First-principles data

We ran r2SCAN meta-GGA on Mg5 O1 Sn2 Sr1 (space group Cm) and found that its conventional cell volume is 388.3 Å³ and its number of formula units Z is 2. We ran r²SCAN+U on Na2 O3 Ti1 (space group C2/m) and found that its unit cell volume is 262.3 Å³, its number of formula units Z is 4 and its volume per atom is 10.93 Å³. When In3Ga3As4Sb2 (space group Cm) is calculated with vdW-DF, the unit cell volume is 735.5 Å³, the number of atoms in the cell is 24 and the volume per atom is 30.65 Å³. We ran r²SCANh on Ag1 Cu1 Hg1 Se4 Sn1 (space group I-4) and found that its unit-cell volume (16 atoms) is 420.0 Å³. When Cs3RbCl4 (space group P4/mmm) is calculated with PET-OMat-S (machine-learned potential), the unit cell volume is 288.2 Å³ and the number of formula units Z is 1. We ran DFT (PBEsol) on InGa4P3As2 (space group Imm2) and found that its unit cell volume is 442.4 Å³, its number of formula units Z is 2 and its volume per atom is 22.12 Å³. We ran r²SCAN0 on theta-Al2O3 (space group C2/m) and found that its unit-cell volume (20 atoms) is 183.6 Å³. When In4GaAlN3As3 (space group Cm) is calculated with PET-OMAD-S (machine-learned potential), the unit cell volume is 466.5 Å³ and the number of formula units Z is 2. We ran r²SCAN+rVV10 on In1 La4 (space group I4/m) and found that its cell volume V (Z = 2) is 324.8 Å³. When O4 Si1 Sn1 (space group P2) is calculated with rigid-ion Morse (force field), the unit cell volume is 288.5 Å³ and the number of atoms in the cell is 18. When MgZn2Se3 (space group P3m1) is calculated with MACE-MPA-0 (machine-learned potential), the cell volume is 299.0 Å³ and the number of formula units Z is 2. We ran rVV10 on S8 Sn1 Ti3 (space group C2/m) and found that its unit cell volume is 496.6 Å³ and its number of formula units Z is 2. We ran r2SCAN meta-GGA on Ni1 Sr5 Zn4 (space group P-1) and found that its unit-cell volume (Z = 2) is 603.2 Å³. We ran CAM-B3LYP on Hg2 Mg1 Se2 Te1 (space group Imm2) and found that its volume of the unit cell (Z = 2) is 366.5 Å³. We ran DFT (PBEsol) on Co7 Rh1 (space group P-6m2) and found that its unit cell volume (8 atoms) is 87.18 Å³. We ran r²SCAN+rVV10 on Ba4 Cu1 (space group C2/m) and found that its cell volume V is 1072 Å³ and its number of atoms in the cell is 20. We ran PET-MAD-S 1.6 (machine-learned potential) on Au1 Cd5 Pd2 (space group Cmmm) and found that its unit cell volume is 290.9 Å³, its number of atoms in the cell is 16 and its volume per atom is 18.18 Å³. When N1 Ta1 (space group P6_3mc) is calculated with r²SCAN+SOC, the conventional cell volume (Z = 2) is 51.73 Å³. We ran PET-MAD-S 1.6 (machine-learned potential) on HgZn3STe3 (space group R3m) and found that its cell volume (hexagonal axes) is 666.9 Å³ and its number of atoms in the cell is 24. We ran HSE06 hybrid DFT on Be1 P2 (space group Pna2_1) and found that its volume of the unit cell (12 atoms) is 195.4 Å³. When Na2PtH6 (space group Fm-3m) is calculated with DFT (PBEsol), the cell volume (36 atoms) is 378.9 Å³ and the volume per atom is 10.53 Å³. We ran MS-B86bl on Al4 In1 P3 Sb2 (space group Cm) and found that its unit cell volume is 502.3 Å³ and its number of atoms in the cell is 20. When Pb2AlBiO6 (space group Fm-3m) is calculated with DFT (PBEsol), the volume of the unit cell (Z = 4) is 509.6 Å³. When Al3 As1 In1 N3 (space group Pm) is calculated with DFT (PBEsol), the unit cell volume is 112.4 Å³ and the number of formula units Z is 1. We ran r²SCAN+rVV10 on RbEuGeS4 (space group P21) and found that its volume of the unit cell is 373.8 Å³ and its number of formula units Z is 2. When C2 Hf1 Ta1 V1 (space group R3m) is calculated with MACE-MPA-0 (machine-learned potential), the unit cell volume (hexagonal axes) is 188.4 Å³, the number of formula units Z is 3 and the volume per atom is 12.56 Å³. We ran r2SCAN meta-GGA on vaterite CaCO3 (space group C2/c) and found that its cell volume V (Z = 12) is 750.6 Å³. When Cu1 Pd3 Pt2 (space group P4/mmm) is calculated with HSE06 hybrid DFT, the volume of the unit cell is 86.91 Å³ and the number of atoms in the cell is 6. We ran SCAN on Ge2 Zr1 (space group P6_222) and found that its unit cell volume is 161.0 Å³ and its number of atoms in the cell is 9. We ran r2SCAN meta-GGA on CuSc2O4 (space group P21/c) and found that its cell volume V is 155.7 Å³, its number of formula units Z is 2 and its volume per atom is 11.12 Å³. When P4 Si1 Tl2 Zn1 (space group I-42m) is calculated with B3LYP+SOC, the unit cell volume (16 atoms) is 381.3 Å³. When Ta8Ni3Pt (space group I4/m) is calculated with EAM (force field), the unit cell volume is 767.8 Å³ and the number of formula units Z is 4.